Formula; Space group; Theory; Bulk over shear modulus; Longitudinal sound speed [km/s]; Transverse sound speed [km/s]; Mean sound speed [km/s]; Debye temperature [K]; Minimum lattice thermal conductivity [W/(m K)]
Sr3Te2S; P-3m1; r2SCAN+rVV10; 1.57; 4.10; 2.41; 2.67; 246; 0.48